Calculated properties

monoclinic TaZr$_5$C$_6$ (C2/c, monoclinic)
functional: r2SCAN meta-GGA
unit cell volume: 608.6 Å³
number of atoms in the cell: 48

tetragonal GaInPd$_9$Ta (I4/mmm, tetragonal)
functional: DFT (PBEsol)
cell volume: 717.8 Å³
number of formula units Z: 4

Cr2VO6 (C2/m)
functional: r²SCAN+U
cell volume (36 atoms): 347.4 Å³

trigonal InAuBr$_4$ (P3m1, trigonal)
functional: DFT-LDA
unit cell volume: 155.7 Å³
number of atoms in the cell: 6

tetragonal V$_2$AgLi$_3$K$_2$O$_8$ (P$\bar{4}$, tetragonal)
functional: MACE-MPA-0+D3(BJ) (machine-learned potential)
volume of the conventional unit cell: 211.7 Å³
number of formula units Z: 1

rhombohedral TaNaO$_3$ (R3c, rhombohedral)
functional: r2SCAN meta-GGA
volume of the unit cell (hexagonal axes): 355.0 Å³
number of formula units Z: 6

AgCrSe2 (Fd-3m)
functional: DFT (PBE)
unit cell volume: 1281 Å³
number of atoms in the cell: 64

tetragonal ZnAgCuPt (P4mm, tetragonal)
functional: r2SCAN meta-GGA
unit-cell volume: 57.11 Å³
number of atoms in the cell: 4
volume per atom: 14.28 Å³

CaLa2FeO6 (C2/m)
functional: r²SCAN+U
unit cell volume (Z = 2): 267.6 Å³

tetragonal Ta$_5$Zr$_2$ (I4/mmm, tetragonal)
functional: MACE-MPA-0 (machine-learned potential)
unit-cell volume (14 atoms): 274.0 Å³
volume per atom: 19.57 Å³

Mg3Lu (Pm-3m)
functional: PET-OMat-S (machine-learned potential)
cell volume: 97.92 Å³
number of formula units Z: 1

Ca2IrRh3 (R-3m)
functional: DFT (PBEsol)
conventional cell volume (hexagonal axes): 313.4 Å³
number of atoms in the cell: 18
volume per atom: 17.41 Å³